First-principles data

[r2SCAN] TaCo6Ga5 (Cmmm): conventional cell volume (24 atoms) = 292.1 Å³, volume per atom = 12.17 Å³
[r2SCAN] SrRh2 (Fd-3m): cell volume V (24 atoms) = 454.9 Å³
[r2SCAN] Cs2AmNb2O7 (Cmcm): unit cell volume (Z = 4) = 778.1 Å³
[r2SCAN] NiCu2Ag3Al2 (P4/nmm): cell volume = 224.6 Å³, number of atoms in the cell = 16
[SCAN] CsRbLi4Cl6 (C2/m): unit cell volume = 563.1 Å³, number of formula units Z = 2
[r2SCAN] CsIr4Si4 (Cmmm): volume of the unit cell = 491.6 Å³, number of atoms in the cell = 18
[r2SCAN] Sr3PdCu3 (C2/m): unit-cell volume (28 atoms) = 720.2 Å³
[PBEsol] Fe2Mn (P-3m1) (remark: not the ground state): volume of the conventional unit cell (3 atoms) = 30.39 Å³
[OFR2] YTi2N3 (I4/mmm): unit cell volume (12 atoms) = 133.6 Å³
[r2SCAN] HfV4W (F-43m): unit cell volume (24 atoms) = 359.9 Å³
[PBE] LiCuMgTe2 (P3m1): conventional cell volume = 114.9 Å³, number of atoms in the cell = 5, volume per atom = 22.98 Å³
[r2SCAN] Ta7Si (P21/m): conventional cell volume = 557.8 Å³, number of formula units Z = 4, volume per atom = 17.43 Å³